Pt$_{5}$Ag (No. 65) by r2SCAN → formation energy 0.01 eV/atom
Ag$_{2}$ZnGeTe$_{4}$ (No. 82) by PBEsol+D3(BJ) (remark: doubtful: it includes the strain energy of another functional's geometry) → formation energy -0.01 eV/atom
AuV$_{2}$S$_{4}$ (No. 44) by r2SCAN → formation energy -0.90 eV/atom
C$_{3}$H$_{3}$P$_{7}$S$_{3}$ (No. 2) by r2SCAN+rVV10 → formation energy 0.15 eV/atom
Cs3PaCl7 (Cm) by r2SCAN+rVV10 → formation energy -2.35 eV/atom
LiTaS$_{3}$ (No. 62) by r2SCAN (remark: doubtful: it includes the strain energy of another functional's geometry) → formation energy -1.09 eV/atom
K3Sn(CO3)(PO4) (P21/m) by r2SCAN → formation energy -2.05 eV/atom
SnSb2Te4 (R-3m) by r2SCAN+rVV10 → formation energy -0.17 eV/atom
Pt2In2Sn (P-3m1) by LDA (remark: doubtful: it includes the strain energy of another functional's geometry) → formation energy -0.43 eV/atom
Ir12SnGe3 (P-42m) by r2SCAN → formation energy -0.05 eV/atom
Li2PbSnCl6 (R3) by r2SCAN+rVV10 → formation energy -1.62 eV/atom
CaIrO$_{4}$ (No. 4) by r2SCAN → formation energy -1.59 eV/atom
Cu$_{2}$MnZrS$_{4}$ (No. 121) by r2SCAN → formation energy -0.99 eV/atom
Ta$_{2}$NbAu (No. 123) by LDA (remark: doubtful: it includes the strain energy of another functional's geometry) → formation energy -0.06 eV/atom
CeGaSbO$_{6}$ (No. 163) by r2SCAN → formation energy -2.39 eV/atom
LiY$_{2}$TaO$_{6}$ (No. 14) by HSE06 → formation energy -3.26 eV/atom